{"formula": "Zn4SeSTe2", "sg": "Aem2", "xc": "WC", "cell volume [Å³]": 789.3, "number of atoms in the cell": 32}